First-principles data

r²SCAN run on Sn4Mn6TiAs2 (P6/mmm, #191) finished: unit cell volume = 235.2 Å³, number of formula units Z = 1
r²SCAN run on Mn4La2BaSi4 (I4/mmm, #139) finished: unit-cell volume (22 atoms) = 483.8 Å³
rev-vdW-DF2 run on zinc-blende ZnS (F-43m) finished: conventional cell volume = 160.1 Å³, number of formula units Z = 4
HSE run on PbSrBa2S4 (P2/m, #10) finished: volume of the unit cell (Z = 1) = 238.8 Å³